Task: estimate the r²SCAN+U result for AmNpBa₂O₆ [No. 12].
Answer: magnetisation 0.55 T

Q: What does DFT-PBEsol give for GeC [No. 136] (remark: without LO-TO splitting)?
A: The highest zone-center phonon is 810 cm⁻¹.

Q: What does r²SCAN+rVV10 give for Bi₄Al₄Sc [No. 10] (ISPIN = 1)?
A: The density is 7.00 g/cm³, the cohesive energy is 3.43 eV/atom and the states at Fermi level is 0.238 per eV per atom.

Q: What does DFT-r2SCAN give for YbLiRb₂F₆ [No. 225]?
A: The field gradient Vzz (Rb) is -0.093 ×10²¹ V/m², the field gradient's asymmetry (Rb) is 0.00, the quadrupole coupling size (Rb) is 0.300 MHz, the highest NQR line (Rb) is 0.150 MHz, the field gradient Vzz (Li) is 0.00 ×10²¹ V/m² and the field gradient Vzz (F) is 2.17 ×10²¹ V/m².